Computed values

- trigonal Ca2Ir12P7 in No. 147, iridium-193 Mössbauer spectra: r²SCAN ⟨δ⟩ relative to Ir metal -0.88 mm/s
- orthorhombic Mg5Ir3 in No. 65, iridium-193 Mössbauer spectra: r²SCAN ⟨δ⟩ relative to Ir metal -0.14 mm/s
- orthorhombic Ir3PtCu2B3 in No. 38, iridium-193 Mössbauer spectra: r²SCAN ⟨δ⟩ relative to Ir metal -0.48 mm/s
- orthorhombic Mn3Ir4Al in No. 47, iridium-193 Mössbauer spectra: r²SCAN ⟨δ⟩ relative to Ir metal -0.05 mm/s
- orthorhombic Hf8NiIr3 in No. 21, iridium-193 Mössbauer spectra: r²SCAN ⟨δ⟩ relative to Ir metal 2.42 mm/s
- monoclinic Zr2Ir4Zn3 in No. 12, iridium-193 Mössbauer spectra: r²SCAN ⟨δ⟩ relative to Ir metal 0.31 mm/s
- orthorhombic Sc5TiIr6 in No. 71, iridium-193 Mössbauer spectra: r²SCAN ⟨δ⟩ relative to Ir metal 1.15 mm/s
- rhombohedral Sr6Ir5O15 in No. 155, iridium-193 Mössbauer spectra: r²SCAN ⟨δ⟩ relative to Ir metal -1.16 mm/s